Computed values

Q: What does r²SCAN+rVV10 give for AuO2Sb [No. 40]?
A: The ρ is 8.07 g/cm^3, the E_compound − E_competing phases is 421 meV/atom and the atomisation energy per atom is 3.83 eV per atom.

Task: estimate the r²SCAN+rVV10 result for K2SeTe [No. 62].
Answer: convex hull distance ΔE_hull 0.0 meV/atom, atomisation energy per atom 2.84 eV per atom, ρ 3.50 g/cm^3 and energy of formation including the spin-orbit interaction -1.075 eV per atom

Task: estimate the r²SCAN+rVV10 result for Bi3BrSe4 [No. 12].
Answer: rms displacement u_rms of Bi along [100] at T = 298 K 0.135 angstrom, b-axis RMS displacement of Bi at 298 K 0.117 angstrom, √⟨u_c²⟩ of Bi at 298 K 0.134 angstrom, rms displacement u_rms of Se along [100] at T = 298 K 0.120 angstrom, b-axis RMS displacement of Se at 298 K 0.104 angstrom and √⟨u_c²⟩ of Se at 298 K 0.125 angstrom

Task: estimate the HISS result for Cd2P3SbSn2 [No. 5].
Answer: computed bandgap 1.20 eV